First-principles data

MnNbOF5·4H2O (No. 4); derived from the RPA on the spins' coupling (on r²SCAN+U's orbitals) (remark: too small to rank the orders); lead of the best antiparallel order over parallel spins by the RPA -0.2 meV per magnetic atom